Calculations on Ag5Sn2Se7 in C2 with r²SCAN+rVV10 yield a nearest neighbours (Sn–Se) of 2.53 Å and a nearest neighbours (Ag–Se) of 2.58 Å.

With r²SCAN, we obtain for orthorhombic Fe₁₀Mo₂Y in Immm a mean Bader charge (Y) of 1.67 e, a mean Bader charge (Mo) of 0.19 e and a mean Bader charge (Fe) of -0.20 e.

With PBEsol, we obtain for monoclinic Ge₃PbSi₃Sn in Pm (+1.6% biaxial strain in the (001) plane) a lowest optical phonon at the zone centre (negative if imaginary) of 38.59 cm⁻¹.

Calculations on monoclinic Mn₃O₈Rb in C2/m with r²SCAN+U shifted to the HSE06 gap yield a calculated onset above band gap of 0.09 eV, an onset of direct absorption at 10 per μm of 0.96 eV and an efficiency of an ideal solar cell 0.5 μm thick by direct absorption of 26.8 %.